{"formula": "Sr8Cu3In4N5", "sg": "Immm", "case": "electrons", "xc": "r2SCAN+SOC", "remark": "The undoped crystal's own electrons and holes change the coefficient by 10 μV/K or more up to 10²¹ per cm³ at 300 K, up to 10²¹ at 600 K and up to 10²¹ at 900 K, and the second set's often at heavier doping and lower temperature too. Those values, of which some even have their sign reversed, hang on the overlap, and on giving electrons and holes the same relaxation time. r2SCAN can close a real gap", "Seebeck coefficient at 300 K (doping 1e+18 per cm³) [μV/K]": -8, "Seebeck coefficient at 300 K (doping 1e+19 per cm³) [μV/K]": -9, "Seebeck coefficient at 300 K (doping 1e+20 per cm³) [μV/K]": -11, "Seebeck coefficient at 300 K (doping 1e+21 per cm³) [μV/K]": 14}
{"formula": "B2Rh6Sn5", "sg": "P-62m", "case": "holes", "xc": "r2SCAN+SOC", "remark": "The undoped crystal's own electrons and holes change the coefficient by 10 μV/K or more up to 10²¹ per cm³ at 300 K, up to 10²¹ at 600 K and up to 10²¹ at 900 K, and the second set's often at heavier doping and lower temperature too. Those values hang on the overlap, and on giving electrons and holes the same relaxation time. r2SCAN can close a real gap. HSE06 gives these bands no gap", "Seebeck coefficient at 300 K (doping 1e+18 per cm³) [μV/K]": 3, "Seebeck coefficient at 300 K (doping 1e+19 per cm³) [μV/K]": 3, "Seebeck coefficient at 300 K (doping 1e+20 per cm³) [μV/K]": 4, "Seebeck coefficient at 300 K (doping 1e+21 per cm³) [μV/K]": 7}